crystal & space group & system & theory & remark & result & experiment \\
\hline
L12 PdCu3 & Pm-3m, #221 & -0.8% (001) biaxial strain & PBEsol & without LO-TO splitting & highest optical phonon frequency at Γ 255 cm⁻¹ & - \\
Ba3Al8 & Immm & - & r2SCAN & the magnetic order is undecided & maximum local moment m_max 0.05 μB; magnetisation μ0M 0.01 T; magnitude of the spin polarization at the Fermi level 20 % & - \\
Tl3TaS4 & I-42d, #122 & - & HSE06 & - & computed Eg (direct) 3.14 eV & Tl3TaS4 (I-43m): band gap 2.6 eV \\
Al8Te2Se3S3 & Cm, #8 & two-dimensional (2D) nanosheet, 2 layers thick & PET-OMAD-S+D3(BJ) (machine-learned potential) & - & cleavage energy Ecl 0.44 J m⁻² & - \\